Computed values

Calculations on cubic BaTiO3 with DFT (r2SCAN) yield an energy above hull of 9 meV/atom, a cohesive energy of 6.45 eV/atom and a density of 6.08 g/cm³. As measured, it has a density of 6.02 g/cm³ (cubic). With r2SCAN+rVV10, we obtain for C16H26N2S2 (P-1) an energy above hull of 138 meV/atom, a cohesive energy of 4.42 eV/atom and a density of 1.27 g/cm³. With DFT (r2SCAN), we obtain for Ho2OSeF2 (P63/m) (remark: 4f levels left out) an energy above hull of 0.0 meV/atom and a density of 8.24 g/cm³. Calculations on CsMnPuCl6 (P312) with r2SCAN+U yield an energy above hull of 31 meV/atom and a density of 3.34 g/cm³. With r2SCAN+rVV10, we obtain for AgGaIBr3 (P1) an energy above hull of 1 meV/atom, a cohesive energy of 2.71 eV/atom, a density of 4.57 g/cm³ and a formation energy with spin-orbit coupling of -0.690 eV/atom. Calculations on Ca5Co2N6 (C2/c) with DFT (r2SCAN) yield an energy above hull of 83 meV/atom, a cohesive energy of 4.44 eV/atom and a density of 3.58 g/cm³. With r2SCAN+rVV10, we obtain for KNaCeSe3 (P21/m) an energy above hull of 45 meV/atom, a cohesive energy of 4.08 eV/atom and a density of 4.28 g/cm³. Calculations on Ba2SrAl2As4 (C2/m) with r2SCAN+rVV10 yield an energy above hull of 25 meV/atom, a cohesive energy of 4.06 eV/atom and a density of 4.73 g/cm³.